First-principles data

r2SCAN run on Sr2Hf3O8 in #12 finished: rms displacement along one axis at 0 K (Sr) = 0.039 Å, rms displacement along one axis at 0 K (Hf) = 0.029 Å, rms displacement along one axis at 0 K (O) = 0.055 Å
r2SCAN run on Be2Ge2AsP3 (100) in #5, outermost layer half a layer of AsP, subsurface BeGe, from the bulk band edges finished: surface ionization energy = 5.54 eV